Calculated properties

Compound	Symmetry	Method	Bulk modulus [GPa]
Sc6MgAl5	Cmmm	r2SCAN	77
V2Mn3	I4/mmm	r2SCAN	97
SiP	C2/m	r2SCAN+rVV10	35
Nb3Mo3CuAl	R3	PBEsol	208
Mg2Al3CrS8	R-3m	r2SCAN	88
cubic NiP2	-	PET-OMat-S (machine-learned potential)	142
FeCo4Al3	P4/mmm	r2SCAN	192
SrPbO3	R-3	SevenNet-0 (machine-learned potential)	94
Sc3Co2	R-3	r2SCAN	73
Sb8Se3	R-3m	r2SCAN+rVV10	38
Zr2TiNbN4	P-6m2	PET-MAD-S 1.6 (machine-learned potential)	240
Ta3W2Mo	Cmmm	HSE06	256
Sr2In3Bi3	Pmmm	r2SCAN+rVV10	41
Hf2RuIr	Cmcm	r2SCAN	208
Ta4ZnC2S	P-6m2	SevenNet-0 (machine-learned potential)	170
BaBiGaO4	P21/m	r2SCAN	42